ZnScCrS4 in Imma, (110) surface, ending in half a plane of Zn over S by r²SCAN -> filled surface states above valence top 0.22 eV, tensile surface stress averaged over directions 0.4 N/m
Cm<sub>2</sub>O<sub>2</sub>Se in P-3m1 by r2SCAN shifted to the HSE06 gap -> refractive index at long wavelengths 2.39, electronic permittivity 5.71, refractive index at 589 nm 2.49, birefringence at long wavelengths 0.048, birefringence at 589 nm 0.055, Abbe number 18
Mg<sub>4</sub>RbSb<sub>3</sub> in R-3m, point defect Rb<sub>i</sub> (q = 0), 32-atom cell by r²SCAN (remark: doubtful: the moment doesn't fit the electron count, so bands are partly filled on this k-mesh) -> net spin moment of the cell 0.556 μB, largest spin moment on one atom 0.036 μB
Br<sub>5</sub>Rb<sub>6</sub> in C2/m by r2SCAN+rVV10 -> states at the Fermi level per eV per atom of its element (Br 4p) 0.005
C10H12ClN3O3S in Cc by r2SCAN+rVV10 -> electrons per atom (filled shells, N 2p) 3.8, band centre from the valence band top (filled shells, N 2p) -5.39 eV, electrons per atom (filled shells, S 3p) 1.6, band centre from the valence band top (filled shells, S 3p) -7.35 eV, electrons per atom (filled shells, Cl 3p) 5.7, band centre from the valence band top (filled shells, Cl 3p) -0.62 eV
AlInSe<sub>4</sub>Zn in I-4, positive charge carriers (holes) by r2SCAN with spin–orbit coupling -> highest power factor over relaxation time (300 K) 14 ×10¹⁰ W/(m K² s), highest power factor over relaxation time (600 K) 35 ×10¹⁰ W/(m K² s), highest power factor over relaxation time (900 K) 48 ×10¹⁰ W/(m K² s)
Al<sub>4</sub>As<sub>2</sub>InSb<sub>3</sub> in I-4m2 by GGA-PBEsol -> volume 27.6 Å³/atom
Ga<sub>4</sub>Mg<sub>3</sub>Zn<sub>2</sub> in C2/m by r²SCAN -> field gradient Vzz (Zn) 7.39 ×10²¹ V/m², field gradient's asymmetry (Zn) 0.06, quadrupole coupling size (Zn) 21.8 MHz, highest NQR line (Zn) 6.54 MHz
Br<sub>3</sub>Np in P6<sub>3</sub>/m by r2SCAN+U -> formation energy -1.98 eV/atom; vs experiment: formation enthalpy = -725 kJ/mol (hexagonal, 298 K)
Fm-3m Pb(110) on Pnma Sb2Se3(100) by r2SCAN+rVV10 with HSE06 band edges (remark: this method failed a lab check: a barrier's change between two metals on one substrate) -> electron barrier 0.143 eV, hole barrier 1.20 eV
Pd2CuAu3In3 in P-62m by r²SCAN -> formation energy -0.26 eV/atom
bulk Janus 2H-MoSSe by r2SCAN+rVV10 -> mean electron effective mass 0.64 m_e
PtSnTe in Pca21, Sn vacancy by r2SCAN with HSE06 band edges -> unpaired electrons (charge 0) 2, unpaired electrons (charge -1) 1
CrHf<sub>2</sub>In in P4/mmm, +0.8% uniaxial strain along [100] by r2SCAN+rVV10 -> volume 18.8 Å³/atom
Heusler InPd<sub>2</sub>Ti by r²SCAN -> volume 16.4 Å³/atom
chalcopyrite P<sub>2</sub>SiZn in I-42d, point defect Cl<sub>P</sub>, 1 in 16 by r²SCAN -> substitution energy 1.59 eV
CrB-type BV by AM05 -> lowest optical phonon at the zone centre (negative if imaginary) 297.5 cm⁻¹
LaP<sub>2</sub>Pd<sub>2</sub> in P4/nmm by r²SCAN -> bulk modulus 131 GPa
I<sub>3</sub>NbTe in P2/c by r2SCAN+rVV10 -> mean Bader basin volume (Nb) 14.8 Å³, mean Bader basin volume (Te) 36.4 Å³, mean Bader basin volume (I) 42.0 Å³
C<sub>4</sub>Hf<sub>4</sub>Nb in I4/m, (001) slab, C4Hf4Nb-terminated, with C4Hf4Nb beneath by r²SCAN -> surface energy 1.87 J/m2
Be<sub>4</sub>NaO<sub>7</sub>Sb in P6<sub>3</sub>mc, electrons in the conduction band by HSE06 with spin–orbit coupling -> Seebeck coefficient at 900 K (doping 1e+18 per cm³) -639 μV/K, Seebeck coefficient at 900 K (doping 1e+19 per cm³) -442 μV/K, Seebeck coefficient at 900 K (doping 1e+20 per cm³) -252 μV/K, Seebeck coefficient at 900 K (doping 1e+21 per cm³) -88 μV/K
H in an interfacial interstitial site of the Ge-on-Si(111) heterostructure, 1.95×10¹⁴ per cm² by r²SCAN -> segregation energy (from the interior of Si) -0.05 eV, segregation energy (from the interior of Ge) -0.06 eV, partition energy (inside Ge less inside Si) 0.01 eV
BaSr7MnFe7O24 in R3m by r2SCAN+U -> states at the Fermi level per eV per atom of its element (Ba 5d) 0.004, states at the Fermi level per eV per atom of its element (Sr 4d) 0.004, states at the Fermi level per eV per atom of its element (Mn 3d) 0.056, states at the Fermi level per eV per atom of its element (Fe 3d) 0.096, states at the Fermi level per eV per atom of its element (O 2p) 0.19
WCr4Ga in F-43m by r²SCAN -> states at the Fermi level 0.54 per eV per atom